crystal; symmetry; case; functional; result; expt.
Ca5MgSn3; Imm2, orthorhombic; -; r²SCAN; average volume per atom 34.1 Å³ per atom; -
Fe7Pd; Im-3m, cubic; -; EAM (force field); lowest optical-branch frequency at the BZ center (negative for an imaginary mode) 106.0 cm⁻¹; -
tetragonal Heusler Mn2RhSn; -; -; r²SCAN; "calculated density 8.74 g/cm3; atomisation energy per atom 4.12 eV per atom"; -
rock-salt CaO; Fm-3m, cubic; under 4 GPa; GGA-PBEsol; "unit cell dimension a 4.718 Å; calculated density 3.548 g/cm3; average nearest-neighbor distance 2.359 Å; minimum first-shell coordination distance d_min of O 2.359 Å; maximum first-shell O–neighbour separation r_max 2.359 Å; volume strain εV -3.162 %"; "CaO (fcc, Fm-3m) at ambient pressure: a = 4.811 Å (298 K); CaO (lime, cubic, Fm-3m) at ambient pressure: density = 3.3 g/cm³"